Simulation summary

monoclinic Mg1 S6 Zn5 [C2/m] | DFT (r2SCAN) | min. optical phonon freq. at Γ (imag. as negative) 30.01 cm-1
La3Hg2 [I4/mmm] | DFT-PBEsol | min. optical phonon freq. at Γ (imag. as negative) 34.42 cm-1
monoclinic ordered Mg0.25Cd0.75S0.25Te0.75 [Pm] | MACE-MPA-0 (machine-learned potential) | min. optical phonon freq. at Γ (imag. as negative) 28.48 cm-1
monoclinic Cl6 Hg1 Pt1 [C2/m], +3% uniaxial strain along [001], other dimensions held | r2SCAN+D3(BJ) | min. optical phonon freq. at Γ (imag. as negative) 39.33 cm-1
monoclinic S3 Se2 Te1 Zr3 [Cm], +1.5% biaxial strain in the (001) plane, other dimensions held | rVV10 | min. optical phonon freq. at Γ (imag. as negative) 50.02 cm-1
tetragonal Co2 Pd1 Pt5 [I4/mmm], +2.4% uniaxial strain along [001] | MACE-MPA-0 (machine-learned potential) | min. optical phonon freq. at Γ (imag. as negative) 44.51 cm-1
monoclinic Ca1 Cl1 I1 [C2/m] | SevenNet-l3i5+D3(BJ) (machine-learned potential) | min. optical phonon freq. at Γ (imag. as negative) 37.05 cm-1
orthorhombic Al2 Ga1 P3 [Imm2] | DFT-PBEsol | min. optical phonon freq. at Γ (imag. as negative) 112.2 cm-1 | average ε∞ 9.036 | Tr(κL)/3 at 300 K 39.00 W/(m·K) | isotropic average of the lattice thermal conductivity tensor at 300 K in the absence of isotopic disorder 39.86 W/(m·K) | isotropically averaged refractive index n(λ → ∞) 3.006
ZnCuAg4 [C2/m] | DFT-PBEsol | min. optical phonon freq. at Γ (imag. as negative) 52.21 cm-1
trigonal Sc3 Se1 Te2 [P-3m1], -4.5% uniaxial strain along [0001] | optB88-vdW | min. optical phonon freq. at Γ (imag. as negative) 98.92 cm-1
rhombohedral Co3 Ru1 Sc2 [R-3m] | DFT-PBEsol | min. optical phonon freq. at Γ (imag. as negative) 122.4 cm-1
ZrS3 [P21/m], -2% uniaxial strain along [100] | GFN1-xTB (tight binding) (remark: doubtful: it relaxed to a cell whose proportions differ from the given one's by over 8%) | min. optical phonon freq. at Γ (imag. as negative) 77.18 cm-1
monoclinic Ba1 Bi2 O4 [C2/m], at 3 GPa | r2SCAN+D3(BJ) | min. optical phonon freq. at Γ (imag. as negative) 44.33 cm-1
rhombohedral Sb3 Te2 [R-3m] | PET-OMat-S (machine-learned potential) (remark: doubtful: it relaxed to a cell whose proportions differ from the given one's by over 8%) | min. optical phonon freq. at Γ (imag. as negative) 31.80 cm-1
rhombohedral ordered Mg0.75Hg0.25Se0.5Te0.5 [R3m] | hybrid DFT (HSE06) | min. optical phonon freq. at Γ (imag. as negative) 24.29 cm-1
trigonal ordered Hg0.25Zn0.75Te [P3m1] | DFT (r2SCAN) | min. optical phonon freq. at Γ (imag. as negative) 22.74 cm-1